Computed values

formula & space group & functional & result \\
\hline
Ti3Rh2Cu2Al & Pmm2 & PET-OMAD-S (machine-learned potential) & conventional cell volume (Z = 1) 113.4 Å³; volume per atom 14.17 Å³ \\
β′-Cu4Ti & - & PET-MAD-S 1.6 (machine-learned potential) & conventional cell volume (Z = 2) 123.1 Å³; volume per atom 12.31 Å³ \\
CaAgP & P63/mmc & PET-OMAD-S (machine-learned potential) & conventional cell volume 120.7 Å³; number of atoms in the cell 6; volume per atom 20.12 Å³ \\
rhombohedral tin scandium selenide (SnSc2Se4) & R-3m, no. 166 & r2SCAN+rVV10 & conventional cell volume (hexagonal axes, Z = 3) 527.1 Å³; volume per atom 25.10 Å³ \\